DFT results

PET-MAD gives the (112) surface of NdPtSi in I41md an E_ads(N2, molecular) (MLIP energies and geometries) of -0.45 eV.